Compound, Symmetry, Theory, Remark, Result
intermetallic Hf3Co, "I-42m, tetragonal", r²SCAN, -, cell volume 601.0 Å³; number of atoms in the cell 32
cesium cobalt chloride (Cs3CoCl5), "Pnma, orthorhombic", r2SCAN+U+rVV10, -, cell volume V (Z = 4) 1207 Å³
ordered Ga0.4Al0.6As0.4P0.6, "Cm, monoclinic", PET-OMAD-S (machine-learned potential), -, unit cell volume 425.7 Å³; number of atoms in the cell 20; volume per atom 21.29 Å³
K2SiO3, Cmcm, r²SCAN, -, conventional cell volume 396.2 Å³; number of formula units Z 4
strontium copper chromium arsenide (SrCuCrAs2), "F222, orthorhombic", SevenNet-l3i5 (machine-learned potential), -, cell volume V (20 atoms) 407.9 Å³
intermetallic TaNb3Pt5, "Imm2, orthorhombic", r²SCAN, -, conventional cell volume (Z = 2) 293.7 Å³
intermetallic FeCoNi, "Imm2, orthorhombic", SevenNet-0 (machine-learned potential), -, unit cell volume (Z = 2) 66.50 Å³; volume per atom 11.08 Å³
ordered Sn0.25Si0.75, "P2/m, monoclinic", r2SCAN+SOC, -, cell volume (8 atoms) 187.1 Å³; volume per atom 23.38 Å³
intermetallic Y2IrNiAl, "Imm2, orthorhombic", SevenNet-0 (machine-learned potential), -, cell volume V 196.6 Å³; number of atoms in the cell 10
Y2MnPt3Ga4, P-4m2, r²SCAN, -, unit cell volume 183.2 Å³; number of atoms in the cell 10; volume per atom 18.32 Å³
niobium aluminum boride (Nb4AlB), "P4/mcc, tetragonal", r²SCAN, -, unit cell volume (Z = 2) 186.6 Å³; volume per atom 15.55 Å³
tin hafnium selenide (SnHfSe3), "P21/m, monoclinic", r2SCAN+rVV10, -, unit-cell volume 268.3 Å³; number of atoms in the cell 10; volume per atom 26.83 Å³
strontium manganese iron oxide (Sr3MnFeO7), "Cmcm, orthorhombic", SevenNet-l3i5 (machine-learned potential), not the ground state, unit-cell volume 623.6 Å³; number of formula units Z 4
Sc8As4PS3, "R-3m, rhombohedral", r²SCAN, -, "unit-cell volume (hexagonal axes, Z = 3) 924.0 Å³"
Ca2Mg3Al, P63/mmc, r²SCAN, -, unit cell volume 312.6 Å³; number of atoms in the cell 12
B1 cesium iodide, -, GGA-PBE, -, unit cell volume 485.7 Å³; number of atoms in the cell 8
ordered Mg0.25Zn0.75SiAs2, "P1, triclinic", r²SCAN, -, unit cell volume (16 atoms) 351.7 Å³
Ge2Sb2SeTe4, "Cm, monoclinic", r²SCAN, -, conventional cell volume (Z = 2) 552.6 Å³
potassium iridium sulfide (KIrS2), "R-3m, rhombohedral", GGA-PBE, -, volume of the conventional unit cell (hexagonal axes) 244.1 Å³; number of atoms in the cell 12; volume per atom 20.34 Å³
In5GaAsPSb4, "Cm, monoclinic", DFT-LDA, -, unit cell volume 722.0 Å³; number of formula units Z 2
strontium magnesium palladium germanide (SrMgPdGe2), "I-4m2, tetragonal", BLYP, -, volume of the unit cell (10 atoms) 225.7 Å³
zirconium titanium nitride (Zr2TiN), "P63/mmc, hexagonal", GGA-PBEsol, -, unit cell volume (8 atoms) 130.7 Å³
LaPdGe2Si, "I4mm, tetragonal", rev-vdW-DF2, -, unit cell volume 201.7 Å³; number of formula units Z 2; volume per atom 20.17 Å³
ordered CaZn2STe0.5Se1.5, "C2, monoclinic", r²SCAN, -, unit cell volume (24 atoms) 629.8 Å³